First-principles data

G0W0+BSE gives AsF3 (space group Ama2) a binding energy of the lowest direct exciton of 2.130 eV, an energy of the lowest bright exciton of 7.177 eV, an onset of strong absorption (10 per μm) of 6.963 eV, a reflectance at 589 nm of 4.435 %, a refractive index at 589 nm of 1.534 and a refractive index at 193 nm of 1.958. DFT (r2SCAN) predicts that Sc6NiSe2 (space group P-62m) has a reflectance (450 nm) of 42 %, a reflectance (550 nm) of 46 %, a reflectance (633 nm) of 51 % and a reflectance (650 nm) of 52 %. r2SCAN+rVV10 predicts that Ac₂PbSi₂S₈ (space group #9) has an energy above hull of 0.0 meV/atom, a cohesive energy of 4.99 eV/atom, a density of 4.80 g/cm³ and a formation energy with spin-orbit coupling of -1.504 eV/atom. DFT (r2SCAN) gives Y₆S₅ (space group #12) a resistivity rise at 300 K of 0.37 % per K, a resistivity at 77 K of 9.2 μΩ cm, a resistivity of 8nm wire along best of three axes at 300 K of 75 μΩ cm, a current weighted mean free path at 300 K of 5.0 nm, a Drude lifetime at 300 K of 11 fs and an electronic thermal conductivity by Wiedemann Franz at 300 K of 13 W/(m K). MACE-MPA-0 (machine-learned potential) gives TiCu3 (space group P63/mmc) (remark: without LO-TO splitting) a top optical phonon of 227 cm-1. r2SCAN+U+rVV10 gives NiH₁₀P₄O₁₆ (space group #2) an other spins edge below the valence band top of 0.04 eV and an other spins edge above the conduction band bottom of 1.24 eV. r2SCAN with HSE06 band edges predicts that a P_Si center in Cu₂SiS₃ (space group #36) has a transition level above valence band (+1/0) of 0.77 eV, a transition level below conduction band (+1/0) of 1.62 eV, a transition level above valence band (0/-1) of 0.87 eV and a transition level below conduction band (0/-1) of 1.52 eV. hybrid DFT (HSE06) predicts that the (001) surface plane of V₂Hf₂C₃ (space group #12) (d_slab = 14.9 Å) has a density of states within about 0.2 eV of the Fermi level of 0.185 states/eV per atom, a spin polarisation near the Fermi level of 39.99 % and a largest spin moment on one atom of 1.221 μB. r2SCAN with HSE06 band edges predicts that CaNb on amorphous HfO2 (remark: a learned potential made the glass; doubtful) has a hole barrier of 4.63 eV. DFT (r2SCAN) gives the (10-11) surface plane of Al₅Rh₂ (space group #194) (terminated by half a plane of Al over Al and 2 Rh) a tensile surface stress averaged over directions of 1.4 N/m. hybrid DFT (HSE06) predicts that CsKMoSe4 (space group P21/m) has a calculated least direct gap of 1.82 eV and a calculated band gap with spin-orbit coupling of 1.76 eV. DFT (r2SCAN) gives Dy2O2S (space group P-3m1) (at 300 K) a lattice thermal conductivity of 16 W/(m K), an isotopically pure lattice thermal conductivity of 16 W/(m K), a lattice thermal conductivity in 100 nm grains of 8.8 W/(m K), a lattice thermal diffusivity of 7.4 mm²/s, an isochoric heat capacity of 2.14 MJ/(m³ K) and a heat capacity weighted anharmonic linewidth percent of frequency of 1.1. DFT (r2SCAN) predicts that SnCaB₂S₆ (space group #148) has an electron mass (in the ab plane) of 0.57 m_e and an electron mass (along c) of 1.9 m_e. r2SCAN+rVV10 predicts that MnCsP (space group #129) (remark: without LO-TO splitting) has a top optical phonon of 294 cm-1. DFT (r2SCAN) gives a random solid solution of (CoₓNi₁₋ₓ)₂B (x = 0.25) (space group #140) a volume of 8.6 Å³/atom. DFT (r2SCAN) predicts that ZnAg₂La₈ (space group #12) has a unscreened plasma energy of free electrons of 2.56 eV, a least unscreened plasma energy over polarisations of 2.47 eV, a lowest plasmon of 10.90 eV, a plasmonic quality −ε1/ε2 at 633 nm of 0.60, a sunlight absorbed by an opaque piece of 32 % and a daylight through a 10 nm film of 23 %.